Sc2TiN3 (Cmmm) | SevenNet-0 (machine-learned potential) | unit cell volume: 259.8 Å³ | number of formula units Z: 4
ordered Hf1.5Zr0.5N (Immm, no. 71) | DFT-PBE | unit cell volume: 377.6 Å³ | number of atoms in the cell: 24 | volume per atom: 15.73 Å³
BaLa2Fe (R3m) | DFT-r2SCAN | unit cell volume (hexagonal axes): 434.1 Å³ | number of formula units Z: 3 | volume per atom: 36.18 Å³
SbIn2Bi3 (P-6m2, no. 187) | DFT-PBE | unit cell volume (6 atoms): 194.4 Å³
TiRh7 (Fm-3m) | AM05 | unit cell volume (Z = 4): 431.0 Å³ | volume per atom: 13.47 Å³
CaSnO3 (R-3, no. 148) | PET-OMat-S (machine-learned potential) | unit cell volume (hexagonal axes, Z = 6): 415.9 Å³ | volume per atom: 13.86 Å³
Sc2CuSi (Amm2, no. 38) | DFT-r2SCAN | unit cell volume (Z = 2): 146.2 Å³
Ni2MnGa (Fm-3m) | DFT-r2SCAN | unit cell volume (Z = 4): 192.0 Å³
Pt3Tl2SeS (R3m, no. 160) | DFT-PBEsol | unit cell volume (hexagonal axes): 425.5 Å³ | number of atoms in the cell: 21
Heusler Ni2VSn | r²SCAN0 | unit cell volume: 218.7 Å³ | number of atoms in the cell: 16
Ba3Sc2ZrO9 (P-3m1, no. 164) | DFT-PBEsol | unit cell volume (Z = 1): 216.6 Å³
LaH3 (Fm-3m, no. 225) | DFT-r2SCAN | unit cell volume: 173.0 Å³ | number of atoms in the cell: 16
RbPF6 (R-3, no. 148) | DFT-PBE | unit cell volume (hexagonal axes): 401.5 Å³ | number of formula units Z: 3
CaRhTe3 (P2_1/c, no. 14) | DFT-r2SCAN | unit cell volume (Z = 6): 858.9 Å³
Li3Mg2RuO6 (C2/m, no. 12) | DFT-r2SCAN | unit cell volume: 218.9 Å³ | number of atoms in the cell: 24 | volume per atom: 9.120 Å³
BaHg2In2 (I4/mmm, no. 139) | DFT-r2SCAN | unit cell volume: 288.7 Å³ | number of atoms in the cell: 10
MgZn5STe3Se2 (Pm, no. 6) | DFT-PBEsol | unit cell volume (12 atoms): 302.2 Å³ | volume per atom: 25.19 Å³
HfTe2Se3 (Cmcm) | DFT-r2SCAN | unit cell volume (Z = 4): 743.8 Å³ | volume per atom: 30.99 Å³
V4SSe6Te (Cm, no. 8) | r²SCAN+D3(BJ) | unit cell volume: 497.2 Å³ | number of formula units Z: 2
Sr3P2 (C2/m, no. 12) | PBE0 | unit cell volume: 976.3 Å³ | number of atoms in the cell: 30 | volume per atom: 32.54 Å³
CuSc6S5 (C2/m, no. 12) | DFT-r2SCAN | unit cell volume (Z = 2): 428.4 Å³
LaZnGe (P6_3/mmc, no. 194) | DFT-HSE06 | unit cell volume: 139.5 Å³ | number of formula units Z: 2 | volume per atom: 23.25 Å³
TaI4Br (I4) | r²SCAN+D4 | unit cell volume: 501.7 Å³ | number of atoms in the cell: 12
InSnSb (F-43m, no. 216) | DFT (LDA) | unit cell volume (12 atoms): 370.1 Å³
RhPtCuAl3 (P4mm, no. 99) | DFT-PBEsol | unit cell volume (6 atoms): 80.83 Å³
Rb3TiF7 (P4/mbm, no. 127) | PET-OMAD-S (machine-learned potential) | unit cell volume (22 atoms): 388.1 Å³
Sc3TiPd12 (P-3m1, no. 164) | DFT-PBEsol | unit cell volume (Z = 1): 242.0 Å³
Ti3C2Si MAX phase | HSEsol | unit cell volume: 139.2 Å³ | number of atoms in the cell: 12
W2CuPt (P4/mmm, no. 123) | DFT-r2SCAN | unit cell volume: 58.31 Å³ | number of atoms in the cell: 4
Ni5Au7AgSn3 (Amm2) | DFT-PBEsol | unit cell volume: 505.5 Å³ | number of atoms in the cell: 32
Cs2Cd3Te4 (Ibam, no. 72) | rev-vdW-DF2 | unit cell volume: 1374 Å³ | number of atoms in the cell: 36
Ni2GaBi (Pmn21) | DFT-PBE | unit cell volume (8 atoms): 130.7 Å³